Computed values

[DFT (r2SCAN)] Pd₂LuLaSi₆ (space group P4mm): volume of the conventional unit cell = 176.1 Å³, number of atoms in the cell = 10
[MACE-MPA-0 (machine-learned potential)] Mo₃V₂ (space group R3̄m): volume of the conventional unit cell (hexagonal axes) = 222.6 Å³, number of atoms in the cell = 15, volume per atom = 14.84 Å³
[DFT (r2SCAN)] Zr2SiN4 (space group P-4m2): volume of the conventional unit cell = 83.16 Å³, number of atoms in the cell = 7, volume per atom = 11.88 Å³
[DFT (PBEsol)] CdK₂Br₂Cl₂ (space group C2/m): volume of the conventional unit cell (14 atoms) = 417.4 Å³
[HSEsol] Hf4IrAg (space group P4/mmm): volume of the conventional unit cell = 115.8 Å³, number of formula units Z = 1
[DFT (r2SCAN)] CoMnBaP₂ (space group Cmme): volume of the conventional unit cell (20 atoms) = 390.6 Å³
[DFT (PBEsol)] PtBaTeO₆ (space group P312): volume of the conventional unit cell (Z = 1) = 138.0 Å³, volume per atom = 15.34 Å³
[hybrid DFT (HSE06)] WAl₂O₆ (space group P4₂/mnm): volume of the conventional unit cell = 172.4 Å³, number of formula units Z = 2, volume per atom = 9.580 Å³
[DFT (r2SCAN)] SrHgBi (space group P63mc): volume of the conventional unit cell (Z = 2) = 200.0 Å³
[SCAN+rVV10] Ga₂S₃ (space group Pbcn): volume of the conventional unit cell = 350.3 Å³, number of atoms in the cell = 20, volume per atom = 17.52 Å³
[rVV10] ordered In₀.₇₅Al₀.₂₅P (space group Cm): volume of the conventional unit cell = 402.2 Å³, number of atoms in the cell = 16, volume per atom = 25.14 Å³
[WC] MgSnSe2 (space group P4/mmm): volume of the conventional unit cell (4 atoms) = 97.62 Å³
[DFT (PBEsol)] LaSbRu₂O₆ (space group R3): volume of the conventional unit cell (hexagonal axes, 30 atoms) = 357.4 Å³
[r²SCAN+U] Ti₃NiCu₂O₈ (space group P4₃32): volume of the conventional unit cell = 599.8 Å³, number of atoms in the cell = 56
[hybrid DFT (HSE06)] orthorhombic ZnSiN₂ (space group Pna2₁): volume of the conventional unit cell = 164.6 Å³, number of formula units Z = 4, volume per atom = 10.29 Å³
[DFT (PBEsol)] CoAuO₂ (space group P6₃/mmc): volume of the conventional unit cell (Z = 2) = 86.22 Å³, volume per atom = 10.78 Å³
[PET-OMat-S (machine-learned potential)] GaB2N2P (space group I-4m2): volume of the conventional unit cell (12 atoms) = 116.9 Å³
[PBE+D3(BJ)] InAlS3 (space group P63/mmc): volume of the conventional unit cell (Z = 2) = 205.3 Å³
[r²SCAN+rVV10] RbSeS₄ (space group P1̄): volume of the conventional unit cell = 334.2 Å³, number of formula units Z = 2
[DFT (r2SCAN)] CsRbNiBi2 (space group Cmcm): volume of the conventional unit cell = 754.7 Å³, number of atoms in the cell = 20, volume per atom = 37.74 Å³
[r²SCAN+rVV10] Rb3Bi2NpS6 (space group C2/m): volume of the conventional unit cell = 683.5 Å³, number of formula units Z = 2, volume per atom = 28.48 Å³
[DFT (PBEsol)] NbTaC₂ (space group P321): volume of the conventional unit cell = 142.8 Å³, number of formula units Z = 3
[r²SCAN+D3] MnCsBr₃ (space group P6₃/mmc): volume of the conventional unit cell = 320.8 Å³, number of atoms in the cell = 10
[DFT (PBE)] fluorite-type NiSi₂: volume of the conventional unit cell (Z = 4) = 163.4 Å³
[DFT (PBEsol)] BiCd₆Ca₃Sb₂ (space group C2/m): volume of the conventional unit cell (24 atoms) = 587.5 Å³
[mBEEF] Ga₂AuRh₂MnTi₂ (space group P4̄m2): volume of the conventional unit cell = 112.4 Å³, number of formula units Z = 1, volume per atom = 14.05 Å³
[DFT (PBEsol)] MgZr2C (space group R-3m): volume of the conventional unit cell (hexagonal axes) = 220.3 Å³, number of atoms in the cell = 12
[SevenNet-l3i5 (machine-learned potential)] Mg₆Ba₂Si₂Ge (space group Cm): volume of the conventional unit cell (Z = 4) = 1172 Å³, volume per atom = 26.64 Å³
[DFT (r2SCAN)] Mg₃₀BiO₃₂ (space group P4/mmm): volume of the conventional unit cell (63 atoms) = 610.5 Å³
[optB88-vdW] GaInSc₂S₆ (space group Pm): volume of the conventional unit cell = 237.5 Å³, number of formula units Z = 1
[DFT (PBEsol)] ScLiTe₂ (space group R3̄m): volume of the conventional unit cell (hexagonal axes) = 299.1 Å³, number of atoms in the cell = 12, volume per atom = 24.93 Å³
[r²SCAN+rVV10] NaBeSO₅H (space group P2₁/c): volume of the conventional unit cell (36 atoms) = 397.8 Å³